Simulation summary

CaMnSe2O8 [No. 119]
functional: r²SCAN+U
highest spin moment in any atom-centred sphere: 4.44 μB

Pb3Gd8O8 [C2/m]
functional: r2SCAN
highest spin moment in any atom-centred sphere: 6.85 μB

NaBiCo2F8 [Cmmm]
functional: r²SCAN+U
highest spin moment in any atom-centred sphere: 2.64 μB

Cm2OS2 [No. 14]
functional: r2SCAN
highest spin moment in any atom-centred sphere: 6.36 μB
avg. spin splitting (VBM − 1 eV to VBM): 0.030 eV
mean spin-splitting energy over the first 1 eV of the unoccupied bands: 0.013 eV